Computed values

According to DFT-r2SCAN, the Ni$_{3}$B/AlGaN$_{2}$ (10-10) contact has a specific interface energy γ$_{i}$ of 2.06 J/m2.

At the DFT-HSE06 level, a germanium self-interstitial ($\mathrm{Ge_{i}}$) in lithium metagermanate (space group Cmc2$_{1}$) (remark: further charges may be stable) shows a transition level (0/2+) above E$_{v}$ of 3.80 eV and a transition level (0/2+) below E$_{c}$ of 1.87 eV.

At the DFT-r2SCAN level, Mg1 Pt2 Sc1 Y1 (space group I-4m2) (+1.5% biaxial strain in (001), no Poisson relaxation) shows a lowest optical phonon frequency at Γ (imaginary shown as negative) of 49.61 cm^-1.

According to r2SCAN+U, Li2NiCr3O8 (space group R-3m) has an E$_{f}$ of -2.01 eV/atom.

At the r2SCAN+U level, VSF3 (space group P21/c) (at 300 K) shows a cubic anharmonic force as a percentage of the harmonic force at classical thermal displacements of 19, a percentage contribution of four-phonon processes to the scattering of heat-carrying phonons of 16 and a Wigner coherence term as a percentage of total κ$_{L}$ of 24.

At the PET-OMAD-S (machine-learned potential) level, La1 Rb1 Se2 (space group P-3m1) (remark: without LO-TO splitting) shows a highest Γ-point phonon frequency of 145 cm^-1.

At the r2SCAN with HSE06 band edges level, Ti vacancy in Ti3W(PO4)6 (space group R3) (site 3a at 0 0 0.22, in the growth that favours it most) (remark: further charges may be stable) shows a formation energy ΔE$_{f}$ with the Fermi level at the center of the bandgap of 9.26 eV.

At the DFT-r2SCAN level, NiB (space group P212121) shows a reflectivity for light of wavelength 450 nm of 47 %, a reflectivity for light of wavelength 550 nm of 52 %, a reflectivity for light of wavelength 633 nm of 52 % and a reflectivity for light of wavelength 650 nm of 53 %.

At the r2SCAN+rVV10 level, LiRaPo2 (space group P4/nmm) shows an unscreened free-electron (Drude) plasma energy of 4.17 eV, a minimum unscreened plasma energy over polarizations of 0.08 eV, a lowest plasmon energy of 2.01 eV, a width of the transparent region above the plasmon frequency of 0.70 eV, a solar absorptance at zero transmittance of 55 % and a VLT (10 nm film) of 88 %.

According to r2SCAN+rVV10 with HSE06 band edges, the trigonal BaZnO$_{2}$ (0001)/rhombohedral CaPtF$_{6}$ (01-12) heterointerface has a valence band offset (film relative to the substrate) of 2.30 eV and a conduction band offset (film relative to the substrate) of 1.64 eV.

According to DFT-r2SCAN, Ir1 Rh1 Zr1 (space group P6$_{3}$/mmc) has an average Bader volume per Zr atom of 11.7 Å³, an average Bader volume per Rh atom of 17.0 Å³ and an average Bader volume per Ir atom of 19.5 Å³.

At the r2SCAN+rVV10 level, the La1 Se3 Yb1(011) surface (space group Cmcm) (top layer Se, then Se, Se and La$_{2}$Yb$_{2}$) shows a direction-averaged surface stress (tensile positive) of 0.9 N/m.

At the r2SCAN+rVV10 level, 1T'-MoTe$_{2}$ (001) on cubic Cs$_{2}$PbCl$_{6}$ (111) (remark: this method failed a lab check: work of separation) shows an ideal work of separation of 0.289 J/m2.

At the r2SCAN+U level, Ba2NiUO6 (space group Fm-3m) (at 600 K) shows a frequency at which the normalised accumulated lattice thermal conductivity reaches 50% of 72 cm^-1 and a frequency at which the normalised accumulated lattice thermal conductivity reaches 90% of 315 cm^-1.

At the dielectric-dependent PBE0 level, amorphous Zn0.9Y0.1O1.05 on InAlAs2 (remark: a learned potential made the glass; this method failed its lab check) shows a computed E$_{g}$ (insulator) of 3.213 eV.

According to DFT-r2SCAN, Ce3BeCrS7 (space group P63) has a DOS-weighted average of E − E$_{VBM}$ over occupied S 3p states of -3.33 eV.